Compound, Space group, Theory, Unit cell volume [Å³], Number of atoms in the cell
tantalum nickel germanide Ta4NiGe, P4/mcc, r²SCAN, 193.7, 12